Calculated properties

Task: estimate the DD-RSH-CAM result for a S substitutional on Cl (SCl) in Na₆CdCl₈ (Fm-3m, cubic) (atomic position 24e: 0.24, 0, 0) (remark: further charges may be stable).
Answer: (3+/2+) charge transition level above the VBM 1.87 eV, (3+/2+) charge transition level below the CBM 6.23 eV, (2+/1+) charge transition level above the VBM 2.41 eV, (2+/1+) charge transition level below the CBM 5.69 eV, (1+/0) charge transition level above the VBM 3.16 eV and (1+/0) charge transition level below the CBM 4.93 eV